Calculated properties

According to LC-ωPBE, BaCaOSe (space group P63mc) (on the lattice of BaCaOS) has a min. optical phonon freq. at Γ (imag. as negative) of 51.19 cm-1.
At the MACE-MPA-0 (machine-learned potential) level, Zn2SnSiN4 (space group I-4, no. 82) shows a min. optical phonon freq. at Γ (imag. as negative) of 148.1 cm-1.
According to DFT-PBEsol, Li2CaTiO4 (space group I-42m, no. 121) has a min. optical phonon freq. at Γ (imag. as negative) of 189.7 cm-1, an average ε∞ of 3.820, a mean long-wavelength refractive index of 1.954 and an optical anisotropy Δn (ne − no) of -0.011.
At the MACE-MPA-0+D3(BJ) (machine-learned potential) level, LaPbSbO6 (space group P312) shows a min. optical phonon freq. at Γ (imag. as negative) of 80.36 cm-1.